## triclinic K$_4$MgMo$_3$O$_{12}$ [#2]
a photodiode's simulation (drift-diffusion, with HSE06's gap and AMSET on r2SCAN's bands) results
remark: for evenly absorbed light, since the calculation absorbs none
photodiode f$_{3dB}$: 0.0387 GHz
photodiode saturation current density: 14.4 A/cm²

## rhombohedral InGeTe$_3$ [#148], wavelength: 980, thickness: 1500, diameter: 20, bias: 2, gap: HSE06, bands: hse06, hole mobility: 45
a photodiode's simulation (drift-diffusion from r2SCAN+rVV10 and HSE06, with an input set by hand) results
remark: with an input set by hand
photodiode f$_{3dB}$: 5.74 GHz
quantum efficiency η at λ = 980 nm: 84 %
bandwidth-efficiency product (BEP): 4.83 GHz
photodiode saturation current density: 1310.4 A/cm²